DFT results

CoY$_{2}$Sb (P2$_{1}$/m) by r2SCAN meta-GGA -> bulk resistivity times mean free path along the axis where the product is largest 103 ×10⁻¹⁶ Ω m²
alpha-ZrSi by r2SCAN meta-GGA -> bulk resistivity times mean free path along the axis where the product is largest 33.0 ×10⁻¹⁶ Ω m²
Ga$_{3}$Sr$_{2}$Ge (Fmmm) by r2SCAN meta-GGA -> bulk resistivity times mean free path along the axis where the product is largest 60.8 ×10⁻¹⁶ Ω m²
Au$_{2}$Pt (I4/mmm) by r2SCAN meta-GGA -> bulk resistivity times mean free path along the axis where the product is largest 11.5 ×10⁻¹⁶ Ω m²
Sn$_{8}$PdLa$_{2}$ (P4/mmm) by r2SCAN meta-GGA -> bulk resistivity times mean free path along the axis where the product is largest 18.6 ×10⁻¹⁶ Ω m²
Pd$_{6}$Sb$_{2}$P (P$\bar{6}$2m) by r2SCAN meta-GGA -> bulk resistivity times mean free path along the axis where the product is largest 13.2 ×10⁻¹⁶ Ω m²
Ga$_{3}$PdRh$_{4}$ (P4/mmm) by r2SCAN meta-GGA -> bulk resistivity times mean free path along the axis where the product is largest 16.7 ×10⁻¹⁶ Ω m², charge-current spin polarization P$_{j}$ 5 %
AlMn$_{2}$C (P6$_{3}$/mmc) by r2SCAN meta-GGA -> bulk resistivity times mean free path along the axis where the product is largest 27.9 ×10⁻¹⁶ Ω m²